Calculated properties

epsilon-Ag3Sn in Pmmn by DFT-r2SCAN → magnetic moment 0.00 μB/formula unit
trigonal thallium chromate in P$\bar{3}$m1 by DFT-PBE → magnetic moment 0.00 μB/formula unit
monoclinic NbTi$_2$VO$_8$ in Cm by DFT-PBEsol (remark: another spin order may be lower) → magnetic moment 2.00 μB/formula unit
tetragonal Sr$_5$Mn$_5$O$_{13}$ in P4/m by r²SCAN+rVV10 → magnetic moment 0.00 μB/formula unit
tetragonal CaNi$_2$P$_4$ in I4/mmm by DFT-r2SCAN → magnetic moment 0.00 μB/formula unit
BaSrMgSi2O7 in P21 by DFT-r2SCAN → magnetic moment 0.00 μB/formula unit
monoclinic tantalum triselenide in P2$_1$/m by r²SCAN+rVV10 → magnetic moment 0.00 μB/formula unit
rhombohedral Y$_3$Co$_7$Ru$_2$ in R$\bar{3}$m by DFT-r2SCAN (remark: another spin order may be lower) → magnetic moment 12.87 μB/formula unit
tetragonal VZnAl$_2$ in P4/mmm by DFT-r2SCAN → magnetic moment 0.00 μB/formula unit
CsTaTe3 in P63/mmc by r²SCAN+rVV10 → magnetic moment 0.00 μB/formula unit
GdIn31O48 in P2 by DFT-r2SCAN (remark: the magnetic order is undecided) → magnetic moment 7.00 μB/formula unit
K3MnO3I in P63/m by r²SCAN+rVV10 → magnetic moment 0.00 μB/formula unit